## TiSi4C5 (R3m)
PBEsol results
unit-cell volume (hexagonal axes): 324.7 Å³
number of atoms in the cell: 30

## NbF5 (P4/n)
HSE06+D3 results
unit-cell volume: 173.4 Å³
number of formula units Z: 2
volume per atom: 14.45 Å³

## Pb2CuBr5 (C2/c)
r2SCAN+rVV10 results
unit-cell volume (Z = 4): 1170 Å³

## Ba₂BiAlTe₅ (Cmc2₁)
r2SCAN+rVV10 results
unit-cell volume: 1295 Å³
number of formula units Z: 4
volume per atom: 35.98 Å³

## ScYO3 (Cm)
r2SCAN results
unit-cell volume: 271.2 Å³
number of atoms in the cell: 20

## BaAg₂CuF₈ (I4̄)
r2SCAN results
unit-cell volume (Z = 2): 332.6 Å³
volume per atom: 13.86 Å³

## Ta₂Co₃Cu₃ (Cm)
PBEsol results
unit-cell volume: 195.4 Å³
number of formula units Z: 2
volume per atom: 12.21 Å³

## Sc2PdPtSb2 (P-4m2)
PBEsol results
unit-cell volume (6 atoms): 125.2 Å³

## BaCaMg4Bi4 (P2/m)
rSCAN results
unit-cell volume: 323.3 Å³
number of formula units Z: 1

## TiVS₂ (P312)
PBEsol results
unit-cell volume: 162.3 Å³
number of atoms in the cell: 12
volume per atom: 13.52 Å³

## AuSbS (C2/m)
r2SCAN results
unit-cell volume: 286.8 Å³
number of atoms in the cell: 12
volume per atom: 23.90 Å³

## Ni3Pd2Pt6 (P-1)
r2SCAN results
unit-cell volume: 156.4 Å³
number of atoms in the cell: 11

## Nb₆IrPd (I4/mmm)
rVV10 results
unit-cell volume (Z = 2): 283.4 Å³

## HfPd₆Ge₃Si₃ (P6̄m2)
PBEsol results
unit-cell volume (13 atoms): 200.6 Å³

## Mg₅GaSn (P4/mmm)
r2SCAN+SOC results
unit-cell volume: 154.1 Å³
number of formula units Z: 1

## EuBe2(BO3)2 (Fddd)
r2SCAN results
unit-cell volume (Z = 8): 895.0 Å³